Computed values

r2SCAN run on NaBa2TcH6 (Fm-3m) finished: gap slope with pressure = 30.0 meV/GPa, computed gap slope with log volume = -1.58 eV, computed least direct gap slope with log volume = -2.63 eV, hydrostatic bulk modulus = 52.9 GPa
HSE06 run on a-Zr18.18Al18.18O63.64 (at.%), holes trapped by the film itself (remark: this method missed its lab check; a learned potential made the glass) finished: standard deviation over sites of the vertical level above valence band (charge +1 to 0) = 0.27 eV
HSE06 run on Rb2K3F5 (C2/m) finished: computed least direct gap = 7.56 eV, computed band gap with spin-orbit coupling = 7.56 eV
r2SCAN run on β-Sr2SiO4(10-1) (P2_1/c), top layer 2 O, then O, from the bulk band edges finished: surface ionization energy = 5.67 eV
LDA run on HfSeTe (P-3m1) finished: volume = 25.2 Å³/atom
PBEsol + SOC run on barium tantalum oxide (Ba2TaO4) (I4/mmm) finished: root mean square Fermi speed = 0.48 ×10⁶ m/s, coupling weighted logarithmic mean phonon energy = 23 meV, coupling weighted root mean square phonon energy = 35 meV, lambda times mean square phonon energy = 450 meV², phonon energy below which half of lambda lies = 26 meV, highest phonon energy = 86 meV
r2SCAN run on iron titanium antimonide (Fe2TiSb) (Fm-3m) finished: sizes of spin moments (with spin-orbit coupling, Fe) = 1.71 μB
r2SCAN run on La2Ag3ZnSn4 (P-4m2) finished: states at the Fermi level = 0.28 per eV per atom
r2SCAN run on calcium cadmium fluoride (CaCd3F8) (Pm-3m) finished: bulk modulus = 108 GPa
r2SCAN with HSE06 band edges run on pseudocubic Si3P4 (P-43m), Ge on P's site finished: unpaired electrons (charge +1) = 0.00, unpaired electrons (charge 0) = 1
r2SCAN run on intermetallic SrCu5Ga7 (Imm2) finished: width of hyperbolic range = 0.00 eV, mean interband ε2 from 800 to 2500 nm = 55
Boltzmann equation in r2SCAN+rVV10 run on BeTe (F-43m), temperature: 300 finished: mean lattice thermal conductivity at 300 K by the Boltzmann equation in r2SCAN = 83.42 W/(m K), lattice thermal conductivity in r2SCAN with dispersion forces at 300 K in the worst direction = 83.4 W/(m K), ratio of the best direction's lattice thermal conductivity to the worst's at 300 K by the Boltzmann equation in r2SCAN = 1.00, mean width of the phonons, as a share of their frequency, at 300 K by the Boltzmann equation in r2SCAN = 0.20 %, share of the lattice thermal conductivity that is tunnelling between modes at 300 K by the Boltzmann equation in r2SCAN = 0.26 %
r2SCAN shifted to the HSE06 gap run on HgCu2SiSe2S2 (Fmm2) finished: refractive index at long wavelengths = 2.86, electronic permittivity = 8.15, refractive index at 589 nm = 3.13, birefringence at long wavelengths = 0.187, birefringence at 589 nm = 0.258, onset of direct absorption at 1 per μm = 1.37 eV
LDA run on ZrTaMo2 (Fm-3m) finished: volume = 16.6 Å³/atom
HSE06 run on intermetallic NbRh2Al3 (P4/mmm) finished: computed band gap = 0.00 eV
HSE06 with spin-orbit coupling run on PtSb2Te5 (R-3m) finished: band gap by HSE06 with spin-orbit coupling = 0.00 eV, inversion energy by HSE06 (negative if inverted) = -0.20 eV, topological band gap by HSE06 = 0.00 eV
HSE06 run on La4N2Se2S(010) (C2/m), top layer La4N2Se2S, then La4N2Se2S, from the bulk band edges finished: surface ionization energy = 3.96 eV
LDA (VWN) run on scandium silicide (ScSi) (Pnma) finished: computed band gap = 0.00 eV; vs experimental value: ScSi (Cmcm): band gap 0 eV (metallic, no gap)
r2SCAN + SOC run on rubidium strontium vanadium selenide (RbSrVSe4) (P2_1/m) finished: valence spin splitting = 0.00 meV, valence spin splitting coefficient α = 0.00 eV Å, conduction spin splitting = 0.00 meV, conduction spin splitting coefficient α = 0.00 eV Å
r2SCAN run on YCu2Ga3 (P6/mmm) finished: energy of formation = -0.43 eV/atom
r2SCAN run on UTcNi2 (P4/mmm) finished: nearest neighbours (Ni–Ni) = 2.67 Å, nearest neighbours (U–Tc) = 2.67 Å
PET-OMAD-S (machine-learned potential) run on Sr2N2Cl (C2/c) finished: volume = 19.3 Å³/atom
PBEsol on HSE06 bands run on Ga8As7P (F-43m), n-type conduction finished: drift mobility at 300 K = 8400 cm²/(V s), weighted mobility at 300 K = 170 cm²/(V s), diffusion coefficient at 300 K = 220 cm²/s, momentum relaxation time at 300 K = 390 fs, acoustic branches share of resistance to nearest 5 percent = 15, conductivity mass at 300 K = 0.082 m_e
r2SCAN run on SrPtAs (I41md) finished: width of hyperbolic range = 0.00 eV, mean interband ε2 from 800 to 2500 nm = 15